## AlGa2P3 in I-4m2
r²SCAN results
lattice parameter along the a axis: 3.860 Å
unit cell dimension c: 16.36 Å
mass density: 3.535 g/cm^3
mean nearest-neighbor separation: 2.362 Å
shortest center-to-vertex distance in the Al coordination polyhedron: 2.362 Å
maximum first-shell bond length around aluminum: 2.362 Å

## CaB5O8(OH)·H2O in P21/c, Li_Ca
HSE06 results
remark: further charges may be stable
ε(0/−) − Ev: 0.63 eV
Ec − ε(0/−): 6.69 eV

## ScIr5 in Cmmm
r²SCAN results
plasma energy ħω_p: 4.95 eV
rms band velocity at the Fermi level: 4.12 ×10⁵ m/s
ρλ: 8.94 ×10⁻¹⁶ Ω m²
lowest Drude plasma frequency: 3.92 eV
maximum plasma frequency: 5.67 eV
product of resistivity and electron mean free path along the most favourable axis: 7.08 ×10⁻¹⁶ Ω m²

## wurtzite CdTe in P63mc, interstitial H
HSE06 results
ε(+/−) − Ev: 1.26 eV
Ec − ε(+/−): 0.36 eV

## Sc5TaCo6 in Immm
r²SCAN results
saturation magnetisation μ_0M_s: 0.17 T
degree of spin polarisation at the Fermi energy: 43 %

## In2Sc4O9 in P-3c1, electron carriers
r2SCAN + spin-orbit coupling results
thermopower S with 1e+18 carriers/cm³ at 600 K: -510 μV K⁻¹
thermopower S with 1e+19 carriers/cm³ at 600 K: -316 μV K⁻¹
thermopower S with 1e+20 carriers/cm³ at 600 K: -149 μV K⁻¹

## ZnMnGa4S8 in P-4, at 600 K
r²SCAN results
phonon frequency at which cumulative κ_lat reaches 50% of the total: 47 cm-1
phonon frequency at which cumulative κ_lat reaches 90% of the total: 79 cm-1

## SnNi3 in I4/mmm
SOGGA results
wavenumber of the lowest-lying optical phonon at the Brillouin zone centre (negative if imaginary): 165.9 cm-1

## BaPdCm2O5 in P4/mbm
r²SCAN results
computed Eg: 2.18 eV

## Ti3VPd12 in P4/mmm
r²SCAN results
⟨V_Bader⟩(Ti): 9.6 Å³
⟨V_Bader⟩(V): 10.5 Å³
⟨V_Bader⟩(Pd): 16.4 Å³

## Ga4BP5 in R3m, (11-20) surface, 3.7 Å film
LDA results
remark: doubtful: it includes the strain energy of another functional's geometry
surface energy: 0.73 J m⁻²

## ordered W0.5Mo0.5C in P-6m2
r²SCAN results
shear modulus G: 275 GPa
Young's modulus E: 665 GPa

## Sr3Tl2I8 in C2/m
HSE06 results
computed Eg: 4.37 eV

## SnPd3 in Pmmn
GGA-PBEsol results
D(E) averaged from about 0.2 eV below to about 0.2 eV above EF: 0.378 states/eV per atom

## SnLa3O in C2/m
r2SCAN+rVV10 results
electric field gradient (EFG) Vzz at tin nuclei: 6.24 ×10²¹ V/m²
Sn-site field-gradient asymmetry parameter: 0.62
electric field gradient (EFG) Vzz at oxygen nuclei: -0.95 ×10²¹ V/m²
O-site field-gradient asymmetry parameter: 0.79
absolute value of the nuclear quadrupole coupling constant of oxygen: 0.590 MHz
highest zero-field quadrupole resonance frequency of the O nuclei: 0.162 MHz

## Al3Co2Fe7 in Immm, Immm order with 33% unlike pairs
PBEsol+DMFT results
highest long-lived on-site d-electron moment in the paramagnetic (PM) phase: 2.367 μ_B
maximum instantaneous local moment of a d shell: 2.639 μ_B